HSE06 with spin–orbit coupling run on NaNbS₂ (space group P6₃/mmc, #194) finished: intrinsic conductivity per unit relaxation time (σ/τ) at T = 600 K = 0.00015 ×10¹⁸ per Ω m s, intrinsic conductivity per unit relaxation time (σ/τ) at T = 900 K = 0.011 ×10¹⁸ per Ω m s
a learned potential run on amorphous silicon scandium oxide (Sc/(Si+Sc) = 0.27) finished: density ρ = 2.531 g cm⁻³, number density n = 69.872 atoms/nm³, average cation CN = 4.373
r²SCAN run on ZnHgO₂ (space group C2/c, #15), -4.5% (001) biaxial strain, out-of-plane dimension fixed finished: lowest optical phonon frequency at Γ (imaginary shown as negative) = 41.13 cm-1, ⟨ε_∞⟩ = 6.255, polarization-averaged long-wavelength refractive index = 2.501
r2SCAN+rVV10 run on Tb₂PbTe (space group I4₁/amd, #141) (remark: 4f moments left out) finished: net magnetization = 0.00 μB per atom
r²SCAN run on Ta₃W (space group Cm, #8) finished: DOS at the Fermi level (SOC included) = 1.02 per eV per atom, atomization energy per atom with SOC = 7.57 eV/atom
r2SCAN+rVV10 run on Rb₃KAu₂Bi₂ (space group Pm, #6) finished: V_zz(K) = -0.107 ×10²¹ V/m², asymmetry parameter of the electric field gradient at K = 0.18, K quadrupolar coupling constant C_Q (absolute value) = 0.156 MHz, highest NQR transition frequency for K = 0.078 MHz
HSE run on LaBiCu₂O₂Te₂ (space group P4mm, #99) finished: calculated band gap = 0.66 eV
PET-MAD-S 1.6 (machine-learned potential) run on Ti₂MoRu₄Ag (space group P4/mmm, #123) finished: formation energy per atom = -0.29 eV/atom
r²SCAN run on Mg₂RhZn₆ (space group P4₂/mnm, #136) finished: interband ε_2 at 0.5 eV = 97, interband ε_2 at 0.75 eV = 52, interband ε_2 at 1 eV = 36, interband ε_2 at 1.25 eV = 32, interband ε_2 at 1.5 eV = 34, interband ε_2 at 2 eV = 20
r2SCAN+rVV10 run on Zn₄BeS₅ (space group I4̄m2, #119) finished: formation energy per atom = -1.00 eV/atom
r²SCAN run on ScRhIr₂B₂ (space group Cmmm, #65), iridium-193 Mössbauer spectra finished: Ir Mössbauer isomer shift with respect to iridium metal = -0.07 mm/s
HSE run on LiBaBiCl₆ (space group P312, #149) finished: calculated minimum direct band gap = 4.92 eV, calculated band gap including spin-orbit coupling = 3.70 eV, calculated direct band gap with SOC = 3.71 eV
MACE-MPA-0 (machine-learned potential) run on PbGeTe4 (space group I422), +1% biaxial strain in the (001) plane finished: strain energy = 1.301 meV atom⁻¹, direction-averaged in-plane stress σ_ip (positive for tension) = 0.662 GPa
r²SCAN run on Ca₈Zn₂Al (space group Immm, #71) finished: Zn 3d orbital occupancy per atom = 10, occupied Zn 3d band centre relative to E_F = -6.93 eV, Al 3p orbital occupancy per atom = 3.9, occupied Al 3p band centre relative to E_F = -1.10 eV
GGA-PBEsol run on CaCu2Si (space group R-3m) finished: lowest optical phonon frequency at Γ (imaginary shown as negative) = 109.2 cm-1, phonon-induced electrical resistivity parallel to the basal plane at room temperature = 11.32 micro-ohm cm, 300 K lattice-scattering resistivity along c = 37.72 micro-ohm cm, EPC constant λ = 0.402, electronic MFP λ_e (T = 300 K) = 9.633 nm
r²SCAN run on Fe₆Ge₂Si (space group P6̄2m, #189) finished: R(450 nm) = 52 %, R(550 nm) = 60 %, R(633 nm) = 62 %, R(650 nm) = 62 %
r2SCAN+rVV10 run on a-Ge-Se-Sb (38 at.% Se and 16 at.% Sb, balance Ge) (remark: a learned potential made the glass) finished: density ρ = 5.094 g cm⁻³, Young's modulus = 36.142 GPa, mean coordination number (MCN) = 3.113, avg. bond length = 2.529 Å, formation energy per atom = -0.050 eV/atom
r²SCAN run on Rh5PdAl6 (space group Immm) finished: mean Bader basin volume V_Bader of Rh = 21.8 Å^3, mean Bader basin volume V_Bader of Pd = 20.3 Å^3, mean Bader basin volume V_Bader of Al = 5.2 Å^3
r2SCAN+rVV10 run on Ba₂Bi₂Se₅ (space group P3̄m1, #164) finished: shear elastic modulus = 20.6 GPa, Young's modulus = 52.1 GPa, Poisson's ratio (μ) = 0.27, density ρ = 6.30 g cm⁻³, K = 36.2 GPa, universal elastic anisotropy index = 1.8
r²SCAN run on K2SrP4O12 (space group I-4) finished: √⟨u_c²⟩ of O at 298 K = 0.111 Å, u_rms of O perpendicular to c at 298 K = 0.113 Å
r²SCAN run on Ca2ScMgO (space group P4/mmm) finished: bulk resistivity times mean free path along the axis where the product is largest = 34.0 ×10⁻¹⁶ Ω m²
r²SCAN run on Ga₃AlAsP₃ (space group Pmm2, #25) finished: density ρ = 4.011 g cm⁻³, nearest-neighbor distance averaged over all atoms = 2.373 Å, length of lattice vector a = 3.896 Å, b-axis lattice constant = 7.795 Å, c lattice constant = 5.508 Å, average distance from the P site to its 4 nearest neighbors = 2.370 Å
r2SCAN+rVV10 run on La8PtP3Te4 (space group R-3m) finished: net magnetization = 0.11 μB per atom
r2SCAN with spin–orbit coupling run on CoNi₂Ir (space group Pmm2, #25) finished: spin-only magnetisation = 1.08 T